Simulation summary

Task: estimate the DFT-r2SCAN result for Cs₂HfBrI₅ [No. 107].
Answer: unit cell volume (Z = 2) 800.9 Å³

Q: What does DFT-r2SCAN give for SrMg₉Zn₂ intermetallic [No. 141]?
A: The unit cell volume is 1105 Å³, the number of atoms in the cell is 48 and the volume per atom is 23.03 Å³.

Task: estimate the revPBE result for YCu intermetallic [No. 221].
Answer: volume of the unit cell 42.22 Å³, number of formula units Z 1 and volume per atom 21.11 Å³

Task: estimate the DFT-PBE result for BaScSi (barium scandium silicide) [No. 129].
Answer: conventional cell volume (6 atoms) 175.1 Å³